Task: estimate the r²SCAN result for rhombohedral Li3In2 (space group #166).
Answer: cell volume V (hexagonal axes, 15 atoms) 284.2 Å³

Task: estimate the LDA result for orthorhombic RuNiGeSi (space group #31).
Answer: cell volume (Z = 2) 104.3 Å³

Task: estimate the r²SCAN result for trigonal NaCo3S4 (space group #164).
Answer: volume of the unit cell (8 atoms) 134.9 Å³

Task: estimate the r2SCAN+rVV10 result for tetragonal La4SbTe2 (space group #122).
Answer: cell volume 889.6 Å³, number of atoms in the cell 28 and volume per atom 31.77 Å³

Q: What does r²SCAN give for MgAlBO4 (space group Pnma)?
A: The unit cell volume (28 atoms) is 242.2 Å³ and the volume per atom is 8.650 Å³.

Task: estimate the rev-vdW-DF2 result for tetragonal Ru2AlP (space group #123).
Answer: unit cell volume 51.54 Å³, number of formula units Z 1 and volume per atom 12.89 Å³

Task: estimate the r2SCAN+rVV10 result for h-BN (space group #194).
Answer: unit cell volume (4 atoms) 35.39 Å³

Task: estimate the PBEsol result for Ca2GeO4 (space group P-3m1).
Answer: unit-cell volume 192.2 Å³ and number of formula units Z 2

Q: What does optPBE-vdW give for Ca2NiAuIn4 (space group Amm2)?
A: The volume of the conventional unit cell (16 atoms) is 374.9 Å³.

Q: What does r2SCAN+rVV10 give for orthorhombic LaLuAl2O6 (space group #44)?
A: The unit cell volume is 207.7 Å³ and the number of formula units Z is 2.

Task: estimate the TM result for cubic IrGe (space group #198) (remark: doubtful: the cell isn't fully relaxed).
Answer: cell volume V (8 atoms) 114.7 Å³ and volume per atom 14.34 Å³

Task: estimate the r²SCAN result for cubic KSbO3 (space group #221).
Answer: unit cell volume 62.20 Å³ and number of formula units Z 1

Q: What does r²SCAN give for triclinic Li3Nb4O12 (space group #1)?
A: The unit cell volume (Z = 1) is 215.3 Å³.

Task: estimate the r2SCAN+rVV10 result for trigonal Mg2ZnO3 (space group #164).
Answer: unit cell volume (6 atoms) 56.22 Å³ and volume per atom 9.370 Å³

Q: What does PET-OMAD-S (machine-learned potential) give for monoclinic Cd4Hg2S3Te3 (space group #8)?
A: The volume of the conventional unit cell is 704.0 Å³ and the number of atoms in the cell is 24.

Task: estimate the r²SCAN result for cubic ThCoBi (space group #216).
Answer: volume of the conventional unit cell (12 atoms) 287.3 Å³ and volume per atom 23.94 Å³

Q: What does EAM (force field) give for tetragonal Co3PtNi4 (space group #123)?
A: The unit-cell volume is 91.21 Å³, the number of formula units Z is 1 and the volume per atom is 11.40 Å³.

Task: estimate the LDA result for cubic AlN (space group #216).
Answer: conventional cell volume 81.36 Å³ and number of formula units Z 4

Task: estimate the r²SCAN result for PbCu2O3 (space group Cmmm).
Answer: unit cell volume (12 atoms) 163.9 Å³

Task: estimate the EAM (force field) result for orthorhombic Co4PdNi (space group #38).
Answer: cell volume (12 atoms) 141.8 Å³

Task: estimate the PBEsol result for orthorhombic MoPd2Ge3 (space group #26).
Answer: unit cell volume 186.1 Å³, number of formula units Z 2 and volume per atom 15.51 Å³

Task: estimate the r²SCAN result for wurtzite BeO (space group P63mc).
Answer: unit-cell volume (Z = 2) 27.40 Å³

Task: estimate the PET-OMAD-S (machine-learned potential) result for rhombohedral GeSi3C3Sn (space group #160).
Answer: cell volume V (hexagonal axes) 334.4 Å³ and number of formula units Z 3

Q: What does PBE give for monoclinic CoNi4Si10 (space group #12)?
A: The unit-cell volume is 397.5 Å³ and the number of atoms in the cell is 30.

Q: What does HSE06 give for double perovskite Cs2AgAuCl6 (space group #139)?
A: The unit cell volume is 636.6 Å³, the number of atoms in the cell is 20 and the volume per atom is 31.83 Å³.

Task: estimate the r²SCAN result for Ba2Au4GaSi3 (space group P-4m2).
Answer: unit cell volume 216.1 Å³, number of atoms in the cell 10 and volume per atom 21.61 Å³

Q: What does PBE give for orthorhombic NiAl2 (space group #71)?
A: The unit cell volume (Z = 2) is 81.09 Å³ and the volume per atom is 13.52 Å³.

Task: estimate the r²SCAN result for cubic ZrPt3.
Answer: cell volume (4 atoms) 65.04 Å³

Q: What does PET-OMat-S (machine-learned potential) give for trigonal SnSiP2 (space group #156)?
A: The unit cell volume is 112.4 Å³ and the number of formula units Z is 1.

Q: What does r²SCAN give for orthorhombic ZrVTc (space group #74)?
A: The cell volume (12 atoms) is 200.8 Å³.

Task: estimate the r²SCAN result for monoclinic RbLiCuAs (space group #11).
Answer: unit cell volume 204.3 Å³, number of atoms in the cell 8 and volume per atom 25.54 Å³

Task: estimate the r²SCAN result for hexagonal KSrSb (space group #194).
Answer: unit-cell volume (6 atoms) 211.8 Å³